Calculations on electrons in C2H18N8O8P2 (P-1) with r²SCAN+SOC yield a Seebeck coefficient at 300 K and a carrier concentration of 1e+18 cm⁻³ of -476 uV/K, a Seebeck coefficient at 300 K and a carrier concentration of 1e+19 cm⁻³ of -282 uV/K, a Seebeck coefficient at 300 K and a carrier concentration of 1e+20 cm⁻³ of -119 uV/K and a Seebeck coefficient at 300 K and a carrier concentration of 1e+21 cm⁻³ of -55 uV/K. With r²SCAN+SOC, we obtain for holes in Zn2Al2S5 (P2_1) a Seebeck coefficient at 300 K and a carrier concentration of 1e+18 cm⁻³ of 596 uV/K, a Seebeck coefficient at 300 K and a carrier concentration of 1e+19 cm⁻³ of 399 uV/K, a Seebeck coefficient at 300 K and a carrier concentration of 1e+20 cm⁻³ of 211 uV/K and a Seebeck coefficient at 300 K and a carrier concentration of 1e+21 cm⁻³ of 77 uV/K. With r²SCAN+SOC, we obtain for electrons in tetragonal Rb2KInF6 a Seebeck coefficient at 300 K and a carrier concentration of 1e+18 cm⁻³ of -421 uV/K, a Seebeck coefficient at 300 K and a carrier concentration of 1e+19 cm⁻³ of -229 uV/K and a Seebeck coefficient at 300 K and a carrier concentration of 1e+20 cm⁻³ of -77 uV/K. Calculations on electrons in pyrite-type SiN2 with HSE06+SOC yield a Seebeck coefficient at 300 K and a carrier concentration of 1e+18 cm⁻³ of -628 uV/K, a Seebeck coefficient at 300 K and a carrier concentration of 1e+19 cm⁻³ of -430 uV/K, a Seebeck coefficient at 300 K and a carrier concentration of 1e+20 cm⁻³ of -238 uV/K and a Seebeck coefficient at 300 K and a carrier concentration of 1e+21 cm⁻³ of -88 uV/K. Calculations on electrons in Mg3MoN4 (C2/m) with r²SCAN+SOC yield a Seebeck coefficient at 300 K and a carrier concentration of 1e+18 cm⁻³ of -574 uV/K, a Seebeck coefficient at 300 K and a carrier concentration of 1e+19 cm⁻³ of -378 uV/K, a Seebeck coefficient at 300 K and a carrier concentration of 1e+20 cm⁻³ of -193 uV/K and a Seebeck coefficient at 300 K and a carrier concentration of 1e+21 cm⁻³ of -76 uV/K.